{"formula": "Cu₄ScSe₄", "sg": "I-42m", "xc": "r²SCAN", "E_above_hull [meV per atom]": 85, "cohesion energy [eV atom⁻¹]": 3.90, "D(EF) [per eV per atom]": 0.54, "Sommerfeld parameter γ from the bare DOS at EF [mJ/(mol K²)]": 11.52, "ρ [g/cm3]": 5.58}
{"formula": "NaMnZrS3", "sg": "Cmcm", "xc": "r²SCAN", "E_above_hull [meV per atom]": 76, "cohesion energy [eV atom⁻¹]": 4.61, "D(EF) [per eV per atom]": 0.24, "Sommerfeld parameter γ from the bare DOS at EF [mJ/(mol K²)]": 3.36, "ρ [g/cm3]": 3.59}
{"formula": "HfNb₃Fe₈", "sg": "P3m1", "xc": "r²SCAN", "E_above_hull [meV per atom]": 9, "cohesion energy [eV atom⁻¹]": 5.32, "D(EF) [per eV per atom]": 0.80, "Sommerfeld parameter γ from the bare DOS at EF [mJ/(mol K²)]": 22.8, "ρ [g/cm3]": 8.98, "DFT+SOC formation energy [eV atom⁻¹]": -0.078}
{"formula": "HfVAl₆", "sg": "P4/mmm", "xc": "r²SCAN", "E_above_hull [meV per atom]": 23, "cohesion energy [eV atom⁻¹]": 4.44, "D(EF) [per eV per atom]": 0.26, "Sommerfeld parameter γ from the bare DOS at EF [mJ/(mol K²)]": 4.88, "ρ [g/cm3]": 5.16, "DFT+SOC formation energy [eV atom⁻¹]": -0.365}